r²SCAN, harmonic run on InYS3 (space group P2_1/m) finished: maximum phonon energy ħω_max (r²SCAN) = 404 cm^-1, DFT (r2SCAN) frequency of the lowest-lying period-doubling lattice mode (imaginary taken as negative) = 31 cm^-1, edge wavenumber ratio ν_high/ν_low for the first gap in the r2SCAN lattice vibration spectrum (1 in the absence of a gap) = 1, RMS displacement of In along one axis at 0 K (r2SCAN) = 0.0442 Å, r2SCAN In-projected mean phonon frequency ⟨ω⟩ = 117 cm^-1, indium mean force constant ⟨F⟩ calculated with r2SCAN = 144 N/m
r²SCAN, harmonic run on MnNi2 (space group I41/amd) finished: maximum phonon energy ħω_max (r²SCAN) = 312 cm^-1, DFT (r2SCAN) frequency of the lowest-lying period-doubling lattice mode (imaginary taken as negative) = 54 cm^-1, edge wavenumber ratio ν_high/ν_low for the first gap in the r2SCAN lattice vibration spectrum (1 in the absence of a gap) = 1, r2SCAN harmonic volumetric specific heat at 298 K = 3.3 MJ/(m³·K)